Crystal; Symmetry; Theory; Result
Ca3Li2; R-3m; r²SCAN+rVV10; volume of the unit cell (hexagonal axes, Z = 3) 513.9 Å³
TaW6; I4/mmm; AM05; cell volume (14 atoms) 219.9 Å³